Simulation summary

| formula | symmetry | functional | result | experiment |
|---|---|---|---|---|
| La6AgTe8 | No. 148 | r2SCAN+rVV10 | magnetization 0.016 T; spin polarization ratio at the Fermi level -9 % | - |
| YSc6Zr2 | No. 187 | r2SCAN | magnetization 0.043 T; spin polarization ratio at the Fermi level -1 % | - |
| CsFe2SnCl8 | No. 12 | r2SCAN+U+rVV10 | magnetization 0.30 T; spin polarization ratio at the Fermi level -100 % | - |
| V4Ru5Cu | No. 123 | r2SCAN | magnetization 0.092 T; spin polarization ratio at the Fermi level 40 % | - |
| KRaGdWO6 | F-43m | r2SCAN | magnetization 0.54 T | - |
| Zr15VO32 | No. 1 | r2SCAN+U | magnetization 0.021 T | - |
| C11H12CuMoN2O9P2 | No. 2 | r2SCAN+rVV10 | magnetization 0.031 T | - |
| NiRh12Ir3 | P4/mmm | r2SCAN | magnetization 0.11 T; spin polarization ratio at the Fermi level -3 % | - |
| Tl2NpF6 | No. 136 | r2SCAN+U | magnetization 0.17 T | - |
| TaNb4V | P-3m1 | r2SCAN | magnetization 0.17 T; spin polarization ratio at the Fermi level 0.0 % | - |
| BaTi6O12 | No. 2 | r2SCAN+U | magnetization 0.10 T | - |
| Y6Cu2C | No. 14 | r2SCAN | magnetization 0.045 T; spin polarization ratio at the Fermi level 1 % | - |
| Yb5Sn3 | No. 140 | r2SCAN | magnetization 0.006 T; spin polarization ratio at the Fermi level -87 % | - |
| La3Ag3Al | C2/m | r2SCAN | magnetization 0.046 T; spin polarization ratio at the Fermi level 4 % | - |
| LaMn3Ti4O12 | No. 204 | r2SCAN+U | magnetization 0.85 T; spin polarization ratio at the Fermi level 99 % | - |
| AgCu2InF8 | No. 82 | r2SCAN | magnetization 0.16 T | - |
| VNi9Al2 | P4/mmm | r2SCAN | magnetization 0.070 T; spin polarization ratio at the Fermi level -75 % | - |
| Li5Cr2N5 | P-1 | r2SCAN | magnetization 0.20 T; spin polarization ratio at the Fermi level 100 % | - |
| Cu6RhF12 | No. 148 | r2SCAN | magnetization 0.16 T; spin polarization ratio at the Fermi level -100 % | - |
| Ag3FeCl2F6 | No. 12 | r2SCAN+U | magnetization 0.19 T; spin polarization ratio at the Fermi level 38 % | - |
| Sr2Ca6IrPd | No. 225 | r2SCAN | magnetization 0.041 T | - |
| CoPt3 | No. 123 | r2SCAN | magnetization 0.62 T; spin polarization ratio at the Fermi level -44 % | CoPt3 (Pm-3m): saturation magnetisation 0.377 T |
| Y5MgIn3 | P63/mcm | r2SCAN | magnetization 0.051 T; spin polarization ratio at the Fermi level 30 % | - |
| CrSeBr | No. 156 | r2SCAN+rVV10 | magnetization 0.50 T | - |